First-principles data

compound & symmetry & case & theory & result \\
\hline
NaBa3SbO6 & R-3c & - & r²SCAN & mean on site force constant (Na) 64 N/m; mean on site force constant (Ba) 109 N/m; mean on site force constant (Sb) 537 N/m; mean on site force constant (O) 143 N/m \\
Co1 La1 O6 Te1 & P312 & at 600 kelvin & r²SCAN+U & lattice thermal conductivity within one 100 nm grain (a) 4.0 W/(m K); lattice thermal conductivity within one 100 nm grain (b) 4.0 W/(m K); lattice thermal conductivity within one 100 nm grain (c) 3.2 W/(m K) \\
C28H32N6 & P-1 & - & r²SCAN+rVV10 & hole mass (at 4° from [110]) 16 m_e \\
C15H15N3OS & P-1 & - & r²SCAN+rVV10 & nearest neighbours (H–O) 0.99 Å; nearest neighbours (H–N) 1.02 Å; nearest neighbours (C–H) 1.08 Å; nearest neighbours (C–N) 1.30 Å; nearest neighbours (C–O) 1.34 Å; nearest neighbours (C–C) 1.38 Å \\